Mo$_5$NbTiTa (Fmm2) was studied in MACE-MPA-0 (machine-learned potential), where its cell volume V (Z = 4) equals 523.2 Å³ and its volume per atom equals 16.35 Å³.

C15 Rh$_2$Ca was studied in MACE-MPA-0 (machine-learned potential), where its unit cell volume equals 438.3 Å³ and its number of formula units Z equals 8.

Within r2SCAN+rVV10, VAgTl$_2$S$_4$ (Fddd) is found to have a unit cell volume (Z = 8) of 1606 Å³.

Within MACE-MPA-0 (machine-learned potential), Al$_3$GaCu$_4$ (P4/mmm) is found to have a conventional cell volume of 108.3 Å³, a number of formula units Z of 1 and a volume per atom of 13.53 Å³.

Within r2SCAN, BaCu2Sn2 (P4/nmm) is found to have a unit cell volume of 235.7 Å³ and a number of atoms in the cell of 10.

Within HISS, Sc$_2$GeSe (R-3m) is found to have a volume of the unit cell (hexagonal axes) of 250.6 Å³, a number of atoms in the cell of 12 and a volume per atom of 20.88 Å³.

Within r2SCAN, Ni$_3$Te$_4$ (C2/m) is found to have a volume of the unit cell (14 atoms) of 284.7 Å³.

MnO(OH) (C2/m) was studied in r2SCAN, where its volume of the conventional unit cell (Z = 4) equals 145.6 Å³.

PdLaSb$_2$ (P4/nmm) was studied in r2SCAN, where its unit cell volume (Z = 2) equals 208.2 Å³.

1T-NbS2 (P-3m1) was studied in rev-vdW-DF2, where its conventional cell volume equals 57.71 Å³, its number of formula units Z equals 1 and its volume per atom equals 19.24 Å³.

NbS (Fm-3m) was studied in PET-MAD-S 1.6 (machine-learned potential), where its unit-cell volume equals 129.0 Å³ and its number of formula units Z equals 4.

Within PET-OMat-S (machine-learned potential), WGeO$_4$ (P4/mmm) is found to have a unit cell volume (Z = 1) of 60.88 Å³.

LiScAgIn (F-43m) was studied in r2SCAN, where its unit cell volume equals 293.1 Å³ and its number of formula units Z equals 4.

Be$_4$CdTe$_5$ (I-4m2) was studied in HSE06+D3, where its cell volume equals 468.6 Å³ and its number of atoms in the cell equals 20.

Within HSE06, Al$_7$Co$_5$ (Amm2) (remark: doubtful) is found to have a unit cell volume of 324.7 Å³, a number of formula units Z of 2 and a volume per atom of 13.53 Å³.

Within PBEsol, AlNi$_2$V (Fm-3m) is found to have a unit cell volume (Z = 4) of 188.3 Å³.

Pb$_2$AlLiO$_6$ (P-31m) was studied in MACE-MPA-0 (machine-learned potential), where its unit cell volume (10 atoms) equals 118.6 Å³.

Within bond-order (force field), GaAs is found to have a unit cell volume (Z = 4) of 181.7 Å³ and a volume per atom of 22.71 Å³.

Ca3Al2Si3O12 (Ia-3d) was studied in r2SCAN, where its unit cell volume (160 atoms) equals 1662 Å³ and its volume per atom equals 10.39 Å³.

Within r2SCAN+rVV10, BiSb$_3$Te$_6$ (R3m) is found to have a unit-cell volume (hexagonal axes) of 1002 Å³, a number of formula units Z of 3 and a volume per atom of 33.40 Å³.

Within PET-OMat-S (machine-learned potential), Ni$_2$Pt$_4$PdMnFe$_4$ (P4mm) is found to have a conventional cell volume of 162.5 Å³, a number of atoms in the cell of 12 and a volume per atom of 13.54 Å³.

Within r2SCAN, SnInO$_3$ (P-31m) is found to have a unit cell volume of 170.9 Å³, a number of atoms in the cell of 10 and a volume per atom of 17.09 Å³.

Within revPBE+D3, A15 Mo3Si (Pm-3n) is found to have a volume of the unit cell (Z = 2) of 112.6 Å³.

Within r2SCAN+rVV10, EuCa$_3$Br$_8$ (R-3m) is found to have a volume of the conventional unit cell (hexagonal axes) of 1185 Å³ and a number of formula units Z of 3.

Within r2SCAN+rVV10, Pt$_2$SiGe$_3$ (P3m1) is found to have a volume of the conventional unit cell of 127.0 Å³ and a number of atoms in the cell of 6.

CdSr$_2$O$_2$I$_2$ (C2/m) was studied in r2SCAN, where its unit cell volume equals 367.5 Å³ and its number of atoms in the cell equals 14.

Within r2SCAN, TiCaN$_2$ (I4$_1$/amd) is found to have a cell volume V (Z = 4) of 186.9 Å³.

Within WC, MnBeS$_2$ (I-42d) is found to have a unit cell volume (16 atoms) of 266.8 Å³ and a volume per atom of 16.68 Å³.

Within MACE-MPA-0 (machine-learned potential), Sb2Te3 (R-3c) is found to have a cell volume V (hexagonal axes, Z = 6) of 1073 Å³.

SnIn$_6$Ag (P4/mmm) was studied in r2SCAN+SOC, where its volume of the unit cell (Z = 1) equals 199.2 Å³ and its volume per atom equals 24.90 Å³.

Within r2SCAN+U, NiKAsO$_4$ (R-3) is found to have a unit cell volume (hexagonal axes) of 618.2 Å³ and a number of formula units Z of 6.

CsNb$_{16}$V$_9$Cr$_{12}$Si$_6$Bi$_2$ (P-6m2) was studied in r2SCAN, where its unit cell volume (Z = 1) equals 747.5 Å³ and its volume per atom equals 16.25 Å³.